First-principles data

r2SCAN+rVV10 run on triclinic C9H11BBrF4FeO2Sb (space group P-1, no. 2), iron-57 Mössbauer spectra finished: isomer shift against α-iron (Fe) = -0.04 mm/s, quadrupole splitting (Fe) = 1.56 mm/s, field gradient Vzz (Fe) = 9.26 ×10²¹ V/m², field gradient's asymmetry (Fe) = 0.28